DFT results

At the r2SCAN + SOC level, holes in RbBe2(BO3)F2 (space group R32) shows a Seebeck coefficient at 300 K (doping 1e+18 per cm³) of 723 μV/K, a Seebeck coefficient at 300 K (doping 1e+19 per cm³) of 525 μV/K, a Seebeck coefficient at 300 K (doping 1e+20 per cm³) of 327 μV/K and a Seebeck coefficient at 300 K (doping 1e+21 per cm³) of 135 μV/K. At the DFT (r2SCAN) level, ordered Mg$_{0.5}$Zn$_{0.5}$GeO$_3$ (space group #15) shows an electron Frohlich coupling of 1.61, an electron polaron binding of 107 meV, an electron polaron mass of 0.45 m_e and a mean longitudinal polar phonon of 65 meV. According to DFT (r2SCAN), K5HF4 (space group R-3m) has a hole mass (in the ab plane) of 3.0 m_e. At the r2SCAN+rVV10 shifted to the HSE06 gap level, K2GeSe2S (space group P-1) shows a refractive index at 589 nm (at 10° from a) of 2.01, a refractive index at 589 nm (at 33° from c) of 2.16 and a refractive index at 589 nm (at 36° from b) of 2.23.